DFT results

| crystal | space group | method | remark | heat of formation [eV/atom] | observed |
|---|---|---|---|---|---|
| BeCdSn₂SbAs₃ | Cm, No. 8 | r2SCAN | - | -0.16 | - |
| HfRuIrAl | F-43m | MACE-MPA-0 (machine-learned potential) | - | -0.92 | - |
| Li5PTe | P4/mmm | LDA | - | -0.81 | - |
| orthorhombic CaZrO₃ | Pnma, No. 62 | vdW-DF-cx | - | -3.46 | formation enthalpy -1766.9 kJ/mol (298 K) |
| MnScThO5 | Pc | r2SCAN+U | - | -3.40 | - |
| BaY4Ca | P4/mmm | SevenNet-0 (machine-learned potential) | - | 0.11 | - |
| rock-salt RbH | Fm-3m | AM05 | - | -0.13 | formation enthalpy -52.3 kJ/mol (single crystal, 298 K) |
| InGaSe₂ | Cm, No. 8 | LDA | - | -0.46 | - |
| MnFeAl2 | P4/mmm | HSE06 | doubtful: it relaxed to a cell whose proportions differ from the given one's by over 8% | -0.10 | - |
| BaVO₃ | P1, No. 1 | r2SCAN+U | - | -2.89 | - |
| SnZr₂S₃Se₃ | P3m1, No. 156 | LDA | - | -1.16 | - |
| HfGe2O6 | C2/c | HSE06 | - | -2.33 | - |
| Li2CuAs | P63/mmc | r2SCAN | - | -0.59 | - |
| SrRh₃B₂ | P6/mmm, No. 191 | r2SCAN | - | -0.61 | - |
| Sc6Ga2C | Fm-3m | r2SCAN | - | -0.58 | - |
| Re₂RuB | Cmcm, No. 63 | r2SCAN | - | -0.18 | - |